Calculated properties

At the r2SCAN meta-GGA level, CaInAl (P-6m2) shows a plasma frequency of 5.63 eV, an RMS Fermi velocity of 8.52 ×10⁵ m/s, a bulk resistivity × electron mean free path of 13.7 ×10⁻¹⁶ Ω m², a minimum plasma frequency of 4.93 eV, an ωp,max of 6.82 eV and a figure of merit ρλ along the optimal transport axis of 9.87 ×10⁻¹⁶ Ω m².
According to r2SCAN+rVV10, Cs3Ru2As3 (P21/m) has a plasma frequency of 1.62 eV, an RMS Fermi velocity of 2.07 ×10⁵ m/s, a bulk resistivity × electron mean free path of 41.5 ×10⁻¹⁶ Ω m², a minimum plasma frequency of 0.98 eV, an ωp,max of 2.28 eV and a figure of merit ρλ along the optimal transport axis of 22.4 ×10⁻¹⁶ Ω m².
At the r2SCAN meta-GGA level, HfZrFeGe2 (C2/m) shows a plasma frequency of 2.00 eV, an RMS Fermi velocity of 2.52 ×10⁵ m/s, a bulk resistivity × electron mean free path of 33.9 ×10⁻¹⁶ Ω m², a minimum plasma frequency of 1.84 eV, an ωp,max of 2.11 eV and a figure of merit ρλ along the optimal transport axis of 31.1 ×10⁻¹⁶ Ω m².
At the r2SCAN meta-GGA level, Pt9In2Sb (P4/mmm) shows a plasma frequency of 2.53 eV, an RMS Fermi velocity of 2.90 ×10⁵ m/s, a bulk resistivity × electron mean free path of 23.7 ×10⁻¹⁶ Ω m², a minimum plasma frequency of 2.50 eV, an ωp,max of 2.55 eV and a figure of merit ρλ along the optimal transport axis of 23.2 ×10⁻¹⁶ Ω m².
According to r2SCAN meta-GGA, Ni12Al3Ge (P4/mmm) has a plasma frequency of 3.10 eV, an RMS Fermi velocity of 2.63 ×10⁵ m/s, a bulk resistivity × electron mean free path of 16.1 ×10⁻¹⁶ Ω m², a minimum plasma frequency of 2.71 eV, an ωp,max of 3.28 eV and a figure of merit ρλ along the optimal transport axis of 14.6 ×10⁻¹⁶ Ω m².
At the r2SCAN+rVV10 level, Sr2IrCu (R3m) shows a plasma frequency of 2.33 eV, an RMS Fermi velocity of 3.34 ×10⁵ m/s, a bulk resistivity × electron mean free path of 39.4 ×10⁻¹⁶ Ω m², a minimum plasma frequency of 2.10 eV, an ωp,max of 2.74 eV and a figure of merit ρλ along the optimal transport axis of 39.1 ×10⁻¹⁶ Ω m².
According to r2SCAN meta-GGA, CaAu2Al4Si (P4/nmm) has a plasma frequency of 4.56 eV, an RMS Fermi velocity of 8.42 ×10⁵ m/s, a bulk resistivity × electron mean free path of 21.1 ×10⁻¹⁶ Ω m², a minimum plasma frequency of 3.95 eV, an ωp,max of 4.84 eV and a figure of merit ρλ along the optimal transport axis of 19.3 ×10⁻¹⁶ Ω m².
According to r2SCAN meta-GGA, Ca3Ag4Si2 (C2/m) has a plasma frequency of 3.31 eV, an RMS Fermi velocity of 4.24 ×10⁵ m/s, a bulk resistivity × electron mean free path of 20.9 ×10⁻¹⁶ Ω m², a minimum plasma frequency of 2.20 eV, an ωp,max of 3.81 eV and a figure of merit ρλ along the optimal transport axis of 16.7 ×10⁻¹⁶ Ω m².
At the r2SCAN meta-GGA level, Co5Ni2Rh2 (P-1) shows a plasma frequency of 5.13 eV, an RMS Fermi velocity of 3.66 ×10⁵ m/s, a bulk resistivity × electron mean free path of 9.38 ×10⁻¹⁶ Ω m², a minimum plasma frequency of 4.90 eV, an ωp,max of 5.42 eV and a figure of merit ρλ along the optimal transport axis of 9.24 ×10⁻¹⁶ Ω m².
At the r2SCAN meta-GGA level, USiSe (I4/mmm) shows a plasma frequency of 3.21 eV, an RMS Fermi velocity of 3.64 ×10⁵ m/s, a bulk resistivity × electron mean free path of 27.8 ×10⁻¹⁶ Ω m², a minimum plasma frequency of 0.89 eV, an ωp,max of 3.88 eV and a figure of merit ρλ along the optimal transport axis of 19.5 ×10⁻¹⁶ Ω m².
At the r2SCAN meta-GGA level, ScHf3N (Pmn21) shows a plasma frequency of 1.92 eV, an RMS Fermi velocity of 1.93 ×10⁵ m/s, a bulk resistivity × electron mean free path of 28.0 ×10⁻¹⁶ Ω m², a minimum plasma frequency of 1.50 eV, an ωp,max of 2.27 eV and a figure of merit ρλ along the optimal transport axis of 20.5 ×10⁻¹⁶ Ω m².
According to r2SCAN meta-GGA, Y2FePt9 (P4/mmm) has a plasma frequency of 3.90 eV, an RMS Fermi velocity of 3.97 ×10⁵ m/s, a bulk resistivity × electron mean free path of 14.4 ×10⁻¹⁶ Ω m², a minimum plasma frequency of 3.24 eV, an ωp,max of 4.18 eV and a figure of merit ρλ along the optimal transport axis of 12.6 ×10⁻¹⁶ Ω m².
At the r2SCAN+rVV10 level, Fr2CuCrSe4 (Fddd) shows a plasma frequency of 1.12 eV, an RMS Fermi velocity of 1.62 ×10⁵ m/s, a bulk resistivity × electron mean free path of 74.9 ×10⁻¹⁶ Ω m², a minimum plasma frequency of 0.51 eV, an ωp,max of 1.67 eV and a figure of merit ρλ along the optimal transport axis of 40.6 ×10⁻¹⁶ Ω m².
According to r2SCAN meta-GGA, Mg3Zr2NbN6 (C2/m) has a plasma frequency of 3.09 eV, an RMS Fermi velocity of 4.87 ×10⁵ m/s, a bulk resistivity × electron mean free path of 26.1 ×10⁻¹⁶ Ω m², a minimum plasma frequency of 2.25 eV, an ωp,max of 3.95 eV and a figure of merit ρλ along the optimal transport axis of 16.8 ×10⁻¹⁶ Ω m².
According to r2SCAN meta-GGA, Co2Ni4Ga2C (P4/mmm) has a plasma frequency of 1.42 eV, an RMS Fermi velocity of 2.03 ×10⁵ m/s, a bulk resistivity × electron mean free path of 51.2 ×10⁻¹⁶ Ω m², a minimum plasma frequency of 1.41 eV, an ωp,max of 1.45 eV and a figure of merit ρλ along the optimal transport axis of 50.7 ×10⁻¹⁶ Ω m².
At the r2SCAN meta-GGA level, NaPtO3 (R-3) shows a plasma frequency of 0.58 eV, an RMS Fermi velocity of 1.79 ×10⁵ m/s, a bulk resistivity × electron mean free path of 293 ×10⁻¹⁶ Ω m², a minimum plasma frequency of 0.09 eV, an ωp,max of 0.71 eV and a figure of merit ρλ along the optimal transport axis of 198 ×10⁻¹⁶ Ω m².
At the r2SCAN meta-GGA level, Pd2HfSb (P4/mmm) shows a plasma frequency of 5.04 eV, an RMS Fermi velocity of 7.81 ×10⁵ m/s, a bulk resistivity × electron mean free path of 16.1 ×10⁻¹⁶ Ω m², a minimum plasma frequency of 2.80 eV, an ωp,max of 5.84 eV and a figure of merit ρλ along the optimal transport axis of 12.3 ×10⁻¹⁶ Ω m².
At the r2SCAN meta-GGA level, Ca2RuZnN (P4/mmm) shows a plasma frequency of 4.40 eV, an RMS Fermi velocity of 5.60 ×10⁵ m/s, a bulk resistivity × electron mean free path of 15.3 ×10⁻¹⁶ Ω m², a minimum plasma frequency of 3.21 eV, an ωp,max of 6.12 eV and a figure of merit ρλ along the optimal transport axis of 8.21 ×10⁻¹⁶ Ω m².
At the r2SCAN meta-GGA level, LiPdPtGa (I-4m2) shows a plasma frequency of 7.00 eV, an RMS Fermi velocity of 11.5 ×10⁵ m/s, a bulk resistivity × electron mean free path of 11.8 ×10⁻¹⁶ Ω m², a minimum plasma frequency of 5.93 eV, an ωp,max of 8.75 eV and a figure of merit ρλ along the optimal transport axis of 7.29 ×10⁻¹⁶ Ω m².
At the r2SCAN meta-GGA level, CrV3S6 (P6322) shows a plasma frequency of 0.55 eV, an RMS Fermi velocity of 1.61 ×10⁵ m/s, a bulk resistivity × electron mean free path of 306 ×10⁻¹⁶ Ω m², a minimum plasma frequency of 0.49 eV, an ωp,max of 0.58 eV and a figure of merit ρλ along the optimal transport axis of 283 ×10⁻¹⁶ Ω m².
According to r2SCAN meta-GGA, Ag6PtF12 (R-3) has a plasma frequency of 0.65 eV, an RMS Fermi velocity of 0.78 ×10⁵ m/s, a bulk resistivity × electron mean free path of 95.8 ×10⁻¹⁶ Ω m², a minimum plasma frequency of 0.50 eV, an ωp,max of 0.71 eV and a figure of merit ρλ along the optimal transport axis of 84.2 ×10⁻¹⁶ Ω m².
According to r2SCAN meta-GGA, Y2NiIrZn (Imm2) has a plasma frequency of 3.25 eV, an RMS Fermi velocity of 3.72 ×10⁵ m/s, a bulk resistivity × electron mean free path of 19.7 ×10⁻¹⁶ Ω m², a minimum plasma frequency of 2.35 eV, an ωp,max of 4.43 eV and a figure of merit ρλ along the optimal transport axis of 12.2 ×10⁻¹⁶ Ω m².
According to r2SCAN meta-GGA, WMnIr2 (P4/mmm) has a plasma frequency of 5.72 eV, an RMS Fermi velocity of 5.60 ×10⁵ m/s, a bulk resistivity × electron mean free path of 9.28 ×10⁻¹⁶ Ω m², a minimum plasma frequency of 5.70 eV, an ωp,max of 5.77 eV and a figure of merit ρλ along the optimal transport axis of 8.97 ×10⁻¹⁶ Ω m².
According to r2SCAN meta-GGA, ordered Hf0.5Ti0.5Fe2 (P-3m1) has a plasma frequency of 3.02 eV, an RMS Fermi velocity of 3.09 ×10⁵ m/s, a bulk resistivity × electron mean free path of 17.7 ×10⁻¹⁶ Ω m², a minimum plasma frequency of 2.74 eV, an ωp,max of 3.51 eV and a figure of merit ρλ along the optimal transport axis of 12.5 ×10⁻¹⁶ Ω m².
At the r2SCAN meta-GGA level, Ag3Te (I4/mmm) shows a plasma frequency of 3.12 eV, an RMS Fermi velocity of 7.06 ×10⁵ m/s, a bulk resistivity × electron mean free path of 38.2 ×10⁻¹⁶ Ω m², a minimum plasma frequency of 2.95 eV, an ωp,max of 3.20 eV and a figure of merit ρλ along the optimal transport axis of 36.2 ×10⁻¹⁶ Ω m².
According to r2SCAN meta-GGA, Hf2CoZn (P4/mmm) has a plasma frequency of 2.46 eV, an RMS Fermi velocity of 2.18 ×10⁵ m/s, a bulk resistivity × electron mean free path of 21.0 ×10⁻¹⁶ Ω m², a minimum plasma frequency of 1.83 eV, an ωp,max of 2.72 eV and a figure of merit ρλ along the optimal transport axis of 18.5 ×10⁻¹⁶ Ω m².
According to r2SCAN meta-GGA, PdAs2 (Pnnm) has a plasma frequency of 3.46 eV, an RMS Fermi velocity of 5.85 ×10⁵ m/s, a bulk resistivity × electron mean free path of 25.9 ×10⁻¹⁶ Ω m², a minimum plasma frequency of 3.11 eV, an ωp,max of 3.68 eV and a figure of merit ρλ along the optimal transport axis of 23.1 ×10⁻¹⁶ Ω m².
According to r2SCAN meta-GGA, Ba2Pd8P (Amm2) has a plasma frequency of 2.89 eV, an RMS Fermi velocity of 3.84 ×10⁵ m/s, a bulk resistivity × electron mean free path of 23.7 ×10⁻¹⁶ Ω m², a minimum plasma frequency of 1.66 eV, an ωp,max of 3.55 eV and a figure of merit ρλ along the optimal transport axis of 15.9 ×10⁻¹⁶ Ω m².
At the r2SCAN meta-GGA level, Zr3C2P (P63/mmc) shows a plasma frequency of 3.99 eV, an RMS Fermi velocity of 6.05 ×10⁵ m/s, a bulk resistivity × electron mean free path of 18.8 ×10⁻¹⁶ Ω m², a minimum plasma frequency of 1.78 eV, an ωp,max of 4.72 eV and a figure of merit ρλ along the optimal transport axis of 13.4 ×10⁻¹⁶ Ω m².
According to r2SCAN meta-GGA, Ba3GaSn2O9 (P-3m1) has a plasma frequency of 1.28 eV, an RMS Fermi velocity of 1.49 ×10⁵ m/s, a bulk resistivity × electron mean free path of 48.8 ×10⁻¹⁶ Ω m², a minimum plasma frequency of 1.08 eV, an ωp,max of 1.37 eV and a figure of merit ρλ along the optimal transport axis of 43.1 ×10⁻¹⁶ Ω m².
At the r2SCAN meta-GGA level, BaLa2Ta2N6 (I4/mmm) shows a plasma frequency of 0.27 eV, an RMS Fermi velocity of 1.30 ×10⁵ m/s, a bulk resistivity × electron mean free path of 985 ×10⁻¹⁶ Ω m², a minimum plasma frequency of 0.02 eV, an ωp,max of 0.33 eV and a figure of merit ρλ along the optimal transport axis of 658 ×10⁻¹⁶ Ω m².
According to r2SCAN meta-GGA, ScTi2N2 (Immm) has a plasma frequency of 3.96 eV, an RMS Fermi velocity of 3.76 ×10⁵ m/s, a bulk resistivity × electron mean free path of 12.6 ×10⁻¹⁶ Ω m², a minimum plasma frequency of 3.77 eV, an ωp,max of 4.27 eV and a figure of merit ρλ along the optimal transport axis of 11.0 ×10⁻¹⁶ Ω m².